Computed values

layered perovskite KLaTiO4 by SevenNet-0 (machine-learned potential) → unit cell volume 204.1 Å³, number of atoms in the cell 14
monoclinic CsBiN (C2/m) by r²SCAN+SOC → volume of the unit cell 452.0 Å³, number of formula units Z 4
orthorhombic SrPb4S5 (Immm) by PBEsol → unit cell volume 517.6 Å³, number of atoms in the cell 20
spinel CdCr2Se4 (Fd-3m) by r²SCANh → cell volume V 1260 Å³, number of atoms in the cell 56
trigonal Rb3AgCr2O8 (P-3m1) by MACE-MPA-0 (machine-learned potential) → unit-cell volume 261.9 Å³, number of atoms in the cell 14
tetragonal InN (P42/mnm) by MACE-MPA-0 (machine-learned potential) → conventional cell volume (8 atoms) 135.6 Å³
chalcopyrite LiInTe2 by optB88-vdW → unit-cell volume 540.3 Å³, number of atoms in the cell 16, volume per atom 33.77 Å³
L12 Pd3Sn (Pm-3m) by HSE06+D3 → unit cell volume 60.68 Å³, number of atoms in the cell 4, volume per atom 15.17 Å³
maricite NaFePO4 by r²SCAN+U → cell volume V 310.8 Å³, number of formula units Z 4, volume per atom 11.10 Å³
cubic Co4GaSe8 (F-43m) by r²SCAN+rVV10 → unit-cell volume (Z = 4) 999.0 Å³
TaTe2 (P63/mmc) by PBE+D3(BJ) → volume of the conventional unit cell 150.3 Å³, number of atoms in the cell 6
triclinic Gd3CuO6 (P-1) by SevenNet-0+D3(BJ) (machine-learned potential) → conventional cell volume (10 atoms) 131.4 Å³
orthorhombic InBPSb (Pmm2) by LDA → volume of the unit cell (8 atoms) 160.8 Å³
orthorhombic InGa3P3Sb (Pmm2) by GFN1-xTB (tight binding) → unit cell volume (8 atoms) 194.5 Å³, volume per atom 24.31 Å³
orthorhombic In2CrBr4 (Cmce) by r²SCAN+rVV10 → unit cell volume (Z = 4) 868.8 Å³, volume per atom 31.03 Å³
tetragonal ZrCu4Al8 (I4/mmm) by r²SCAN → volume of the unit cell (Z = 2) 376.0 Å³, volume per atom 14.46 Å³
rhombohedral ZnO (R3m) by PBEsol+D3(BJ) → volume of the conventional unit cell (hexagonal axes) 210.6 Å³, number of formula units Z 9
monoclinic LiSbZr2O6 (C2/m) by MACE-MPA-0 (machine-learned potential) → cell volume V (Z = 4) 712.7 Å³, volume per atom 17.82 Å³
tetragonal CaCuFeGe2 (I-4m2) by r²SCAN (remark: not the ground state; doubtful) → unit-cell volume (Z = 2) 173.9 Å³
monoclinic In4NPAs2 (Cm) by PBE → conventional cell volume 398.0 Å³, number of atoms in the cell 16, volume per atom 24.88 Å³
rhombohedral BiWO2 (R-3m) by r²SCAN+U → unit-cell volume (hexagonal axes) 197.3 Å³, number of atoms in the cell 12, volume per atom 16.44 Å³
trigonal Ag3Bi2SbSe6 (P-3m1) by PBE → cell volume (Z = 1) 298.2 Å³
hexagonal CoPt3 (P63/mmc) by PBE → conventional cell volume (Z = 2) 117.8 Å³
monoclinic PbAs2O6 (C2/c) by r²SCAN → unit cell volume (36 atoms) 577.4 Å³